HfNiGe2 (100) [P4/nmm], film thickness 9.5 Å by BLYP → theoretical band gap 0.00 eV
Nb4Co5Bi5 [I-4] by HSE → theoretical band gap 1.30 eV
Tl3PbAl7O13 [R3c] by r²SCAN → theoretical band gap 4.27 eV
KAsF6 [R-3], +3% uniaxial deformation along [0001], cell otherwise fixed by DFT-LDA → theoretical band gap 4.73 eV
Pd2P [Fm-3m], on the lattice of Cu2P by DFT-LDA → theoretical band gap 0.00 eV
BaAu2GaGe [F222] by HSE → theoretical band gap 0.00 eV
Fe2PtPd4Ni5 [Pm] by LDA (VWN) → theoretical band gap 0.00 eV
Rb2CaCd2Te4 [C2/m] by HSE → theoretical band gap 2.19 eV
BaSrCuGe [R3m] by HSE → theoretical band gap 0.00 eV
YHf2Ga9 [P4/mmm] by r²SCAN → theoretical band gap 0.00 eV
ScAg2Al3 [P6/mmm], in the ScCu2Al3 lattice by HSE03 → theoretical band gap 0.00 eV
CoSb2-type IrN2 by HSE → theoretical band gap 1.15 eV